DFT results

Y2Cu in Pnma, orthorhombic was studied in DFT-r2SCAN, where its bulk modulus K equals 56 GPa.
Within DFT-r2SCAN, La2CuZnAs2O2 in P-4m2, tetragonal is found to have a bulk modulus K of 77 GPa.
Within DFT-PBEsol, Ta3NbCo4Si4 in P-43m, cubic is found to have a bulk modulus K of 217 GPa.
Sr3CaSe4 in P4/mmm, tetragonal was studied in r²SCAN+rVV10, where its bulk modulus K equals 48 GPa.
Within DFT-r2SCAN, MgCdS2 in R3m, rhombohedral is found to have a bulk modulus K of 60 GPa.
BePtBr6 in P-1, triclinic was studied in DFT-r2SCAN, where its bulk modulus K equals 7 GPa.
MoGe in P2_13, cubic was studied in DFT-r2SCAN, where its bulk modulus K equals 201 GPa.
Within MACE-MPA-0 (machine-learned potential), MnRuBi3 in Cmmm, orthorhombic is found to have a bulk modulus K of 44 GPa.